DFT results

r2SCAN+rVV10 run on tetragonal MgF2(100) on rhombohedral Al2O3(01-12) finished: work of separation W_sep = 1.68 J/m², shortest interatomic distance across the interface = 1.75 angstrom, interface dipole = 1.01 eV
r2SCAN+rVV10 run on Cu(001) coating on Nb2C(0001) finished: work of separation W_sep = 4.14 J/m², min(W_sep, 2γ_metal) = 4.04 J/m², Young–Dupré contact angle = 0 deg, interfacial spacing d = 2.20 angstrom